Simulation summary

PtSe (platinum selenide) in P4_2/mmc was studied in r²SCAN, where its density equals 10.48 g/cm³ and its energy above competing phases equals 28 meV/atom. MgCd2Se2S in Cmc2_1 was studied in r²SCAN+rVV10, where its field gradient Vzz (Se) equals -6.81 ×10²¹ V/m², its field gradient's asymmetry (Se) equals 0.14, its field gradient Vzz (S) equals -3.30 ×10²¹ V/m², its field gradient's asymmetry (S) equals 0.88, its quadrupole coupling size (S) equals 5.53 MHz and its highest NQR line (S) equals 3.11 MHz. Sb(0001) deposited on KMgF3(110) (cubic perovskite structure) was studied in r²SCAN+rVV10 (remark: this method failed a lab check: a work of adhesion's change between two substrates), where its work of separation equals 0.24 J/m², its work of adhesion (at most twice the metal's surface energy) equals 0.24 J/m² and its contact angle equals 101 degrees. Within MS-PBEl, the Y-Ta-Ir-Au compound Y7TaIr6Au2 in I4/mmm (middle pair) (remark: doubtful: it includes the strain energy of another functional's geometry) is found to have an interaction energy of the pair (negative for attraction) of -0.028 eV. HgAlSeBr in P3m1 was studied in r²SCAN+rVV10, where its electron density of states mass equals 0.80 m_e, its effective density of conduction states at 300 K equals 1.8e+19 per cm³, its distance to the next conduction band equals 0.41 eV, its hole mass equals 0.77 m_e, its hole density of states mass equals 1.2 m_e and its effective density of valence states at 300 K equals 3.4e+19 per cm³. Within r²SCAN, the Sr-Co-Zn-Ga compound SrCoZnGa2 in P4/mmm is found to have a volume of 19.7 Å³ per atom. Ti2CrMn2C2 (titanium chromium manganese carbide) in I4/mmm was studied in r²SCAN, where its formation energy equals -0.54 eV per atom. Within optB88-vdW, rhombohedral graphite (C) in R-3m (at 3 GPa) is found to have a lowest optical phonon at the zone centre (negative if imaginary) of 852.3 cm⁻¹. Within HSE06+SOC, HgCdSe2 in Cm is found to have a undoped conductivity over relaxation time (300 K) of 3.5e-05 ×10¹⁸ per Ω m s, a undoped conductivity over relaxation time (600 K) of 0.019 ×10¹⁸ per Ω m s and a undoped conductivity over relaxation time (900 K) of 0.19 ×10¹⁸ per Ω m s. Within r²SCAN, Cu3Si (copper silicide) in Pm-3m (cell parameters taken from Cu3Ge) is found to have a density of states within about 0.2 eV of the Fermi level of 0.294 states/eV per atom and a mean Fermi velocity of 9.899 10⁵ m/s. Cs8Ga5H15 (cesium gallium hydride) in Fd-3 was studied in r²SCAN, where its shear modulus equals 8.2 GPa, its Young's modulus equals 20.2 GPa, its Poisson ratio equals 0.22, its density equals 3.68 g/cm³, its hydrostatic bulk modulus equals 12.2 GPa and its universal anisotropy index equals 0.43. Within r²SCAN+rVV10, an ordered GeTe0.5S0.5(001) slab in Pm is found to have a surface energy of 0.22 J/m². Interstitial H in Lu3B5O12 in Pmna was studied in HSE, where its transition level above valence band (+1/-1) equals 5.08 eV and its transition level below conduction band (+1/-1) equals 2.09 eV. the Co-Ni compound CoNi in R-3m was studied in r²SCAN, where its net magnetic moment equals 1.27 μB per atom. Measurements on CoNi (Fm-3m) find a saturation moment per atom of 1.2 μB (extrapolated to 0 K and infinite field, magnetic induction). a-Al0.52P0.27B0.21O1.77 was studied in r²SCAN+rVV10 (remark: a learned potential made the glass), where its density equals 2.49 g/cm³. the Ba-Rh-Zn compound Ba2Rh2Zn in Immm was studied in TM, where its density of states within about 0.2 eV of the Fermi level equals 0.396 states/eV per atom. CB electrons in NASICON-type NaTi2(PO4)3 was studied in r²SCAN+SOC (remark: The electrons are so heavy that they may hop rather than move in bands, which the calculation assumes), where its Seebeck coefficient at 900 K (doping 1e+18 per cm³) equals -884 μV/K, its Seebeck coefficient at 900 K (doping 1e+19 per cm³) equals -685 μV/K, its Seebeck coefficient at 900 K (doping 1e+20 per cm³) equals -487 μV/K and its Seebeck coefficient at 900 K (doping 1e+21 per cm³) equals -290 μV/K. the La-Rh compound La4Rh in Pm was studied in r²SCAN, where its states at the Fermi level equals 1.09 per eV per atom. Within r²SCAN with HSE06 band edges, interstitial oxygen (O_i) in Ba7Zr(BO3)6 in R-3 (at the chemical potential limit most favorable to the defect) (remark: further charges may be stable) is found to have a formation energy with Fermi level in mid gap of 1.74 eV. NaIn3S5 (sodium indium sulfide) in Pbam was studied in r²SCAN, where its volume equals 21.5 Å³ per atom. A neutral Be vacancy in HoBe13 in Fm-3c (site 8b at 0 0 0, Be-rich) was studied in r²SCAN, where its unrelaxed formation energy equals 1.02 eV. Within r²SCAN, the (110) surface of Re25Ge4 (rhenium germanide) in I-43m is found to have a surface energy of 2.78 J/m². TbRhO3 (terbium rhodium oxide) in P2_1/m was studied in HSE (remark: 4f levels left out), where its calculated band gap equals 2.53 eV. Within r²SCAN, the Ba-Mg-Ag compound Ba2Mg6Ag3 in P-62m is found to have an interband ε2 (3 eV) of 3.8 and an interband ε2 (5 eV) of 2.0. grossite CaAl4O7(110) contacted by rhombohedral B13C2(0001) was studied in r²SCAN+rVV10 with HSE06 band edges (remark: this method failed a lab check: a barrier's change between two metals on one substrate), where its electron barrier equals 1.55 eV and its hole barrier equals 4.33 eV. Within r²SCAN+rVV10, C10H4O2S2 in P2_1/c is found to have a shear modulus of 6.7 GPa, a Young's modulus of 17.6 GPa, a Poisson ratio of 0.31, a density of 1.78 g/cm³, a hydrostatic bulk modulus of 15.0 GPa and a universal anisotropy index of 4.1. MoAlGe (molybdenum aluminum germanide) in P3_212 was studied in r²SCAN, where its interband ε2 (0.5 eV) equals 21, its interband ε2 (0.75 eV) equals 11, its interband ε2 (1 eV) equals 18, its interband ε2 (1.25 eV) equals 15, its interband ε2 (1.5 eV) equals 18 and its interband ε2 (2 eV) equals 15. Within r²SCAN, polar orthorhombic HfO2 in Pca2_1 ((100)-plane biaxial strain: -1%) is found to have a lattice constant a of 5.282 Å, a lattice constant b of 4.980 Å, a lattice constant c of 5.009 Å, a density of 10.61 g/cm³, a mean distance to the nearest neighbour of 2.051 Å and a shortest distance from Hf to its first shell of neighbours of 2.022 Å. Measurements on unstrained HfO2 (phase not stated) find a density of 10.2 g/cm³. Within r²SCAN, Sc2InSb (scandium indium antimonide) in I-4m2 is found to have a volume of 22.8 Å³ per atom. Rb3Nb6SBr17 in C2/c was studied in r²SCAN+rVV10, where its mean electron effective mass equals 2.50 electron masses. GePTe in Pnna was studied in r²SCAN+rVV10, where its electron mass within layers equals 0.85 m_e, its electron density of states mass equals 0.91 m_e, its effective density of conduction states at 300 K equals 2.2e+19 per cm³, its distance to the next conduction band equals 0.15 eV, its hole mass equals 1.4 m_e and its hole mass within layers equals 1.2 m_e. Within r²SCAN+rVV10, Cs3Bi2NpSe6 (cesium bismuth neptunium selenide) in C2/m is found to have an energy above hull of 0.0 meV/atom, a cohesive energy of 3.60 eV/atom, a density of 6.27 g/cm³ and a formation energy with spin-orbit coupling of -1.150 eV/atom.